r²SCAN run on Zr2SnSi3 in Cmcm finished: theoretical density = 5.72 g/cc, E_hull (compound itself excluded from the hull) = 111 meV per atom, cohesive energy of the solid = 5.31 eV atom⁻¹, DOS at E_F = 0.38 per eV per atom
HSE06 + SOC run on germanium/Ge0.84375Si0.15625 heterostructure on Ge0.90625Sn0.09375(001) finished: electron barrier from Ge into Ge0.84375Si0.15625 = 0.026 eV, hole barrier from Ge into Ge0.84375Si0.15625 = 0.083 eV, theoretical energy gap of Ge = 0.506 eV, theoretical energy gap of Ge0.84375Si0.15625 = 0.615 eV
r2SCAN+D3(BJ)-ATM run on delafossite ScCuO2 in R-3m, rhombohedral, under uniaxial strain of -2.4% in the [1-100] direction finished: E_strain = 4.361 meV per atom, uniaxial normal stress (compression negative) = -4.604 GPa
r²SCAN run on trigonal KLiHfF6 in P-31c, trigonal finished: √⟨u_c²⟩ of K at 298 K = 0.133 Å, root-mean-square displacement of potassium perpendicular to the c axis at 298 K = 0.167 Å, √⟨u_c²⟩ of Li at 298 K = 0.200 Å, root-mean-square displacement of lithium perpendicular to the c axis at 298 K = 0.146 Å, √⟨u_c²⟩ of Hf at 298 K = 0.147 Å, root-mean-square displacement of hafnium perpendicular to the c axis at 298 K = 0.121 Å
HSE run on orthorhombic YMgScSe4 in Imma, orthorhombic, (011) surface plane, terminated by a half layer of Y over Mg, from the bulk band edges finished: E_vac − E_CBM = 3.31 eV
r2SCAN+rVV10 with HSE06 band edges run on tetragonal MgCd2ZnSe4 in I-4, tetragonal, point defect Pr_Cd, 2c site (0, 0.5, 0.25), most favorable growth conditions for this defect (remark: further charges may be stable) finished: energy of defect formation with the Fermi level at the gap centre = 0.86 eV
PBEsol+DMFT at 600 K with a fixed double counting run on Ti6Ge5 in Ibam finished: magnetic-ion character at the poorer band edge in DMFT, set to 0 if gapless or if a wide band determines the gap = 0.00 %
r2SCAN+rVV10 run on R-3m PtTe(0001) on P21/c HfO2(10-1) finished: closest atomic contact across the interface = 2.73 Å, interface dipole potential = -0.42 eV
r2SCAN+rVV10 run on monoclinic C12H12CdN10O2 in P21/c, monoclinic finished: C46 = 3.7 GPa
HSE run on orthorhombic Ti2Sn in Cmcm, orthorhombic, point defect In_Sn, substitution level 1/12 (remark: doubtful: it relaxed to a cell whose proportions differ from the given one's by over 8%) finished: D(E) averaged from about 0.4 eV below to about 0.4 eV above E_F = 0.701 states/eV per atom
r²SCAN run on Ca4RuO6 in R-3c finished: pressure derivative of the band gap = -12.0 meV/GPa, theoretical volumetric deformation potential of the energy gap = 1.41 eV, theoretical derivative of the smallest direct gap with respect to ln V = 1.33 eV, fractional change in magnetic moment per fractional change in volume = 0.14, bulk modulus = 117 GPa
r2SCAN + SOC run on Bi2ZnO4 in C2/m finished: intrinsic σ/τ at 900 K = 3.9e-05 ×10¹⁸ per Ω m s
r2SCAN+rVV10 shifted to the HSE06 gap run on monoclinic C3H5KN4O3S in P21/c, monoclinic finished: zero-frequency electronic refractive index = 1.61, optical dielectric constant = 2.59, index of refraction n for 589 nm light = 1.62, zero-frequency electronic birefringence Δn(0) = 0.116, birefringence at 589 nm = 0.122, ν_d = 60
PET-OMat-S (machine-learned potential) run on orthorhombic Ca4AuCu3 in Pmm2, orthorhombic finished: frequency of the lowest Γ-point optical mode (negative values denote imaginary frequencies) = 51.14 cm⁻¹
r²SCAN run on monoclinic GdGaGe2O7 in P21/c, monoclinic finished: mean Bader atomic volume of gadolinium = 14.1 Å3, mean Bader atomic volume of gallium = 7.9 Å3, mean Bader atomic volume of germanium = 7.8 Å3, mean Bader atomic volume of oxygen = 13.7 Å3
r2SCAN + SOC run on cubic MnNiPtCu in F-43m, cubic finished: Mn orbital moment for magnetization along the a axis = 0.015 μB, Ni orbital moment for magnetization along the a axis = 0.024 μB, Pt orbital moment for magnetization along the a axis = 0.027 μB, Cu orbital moment for magnetization along the a axis = 0.006 μB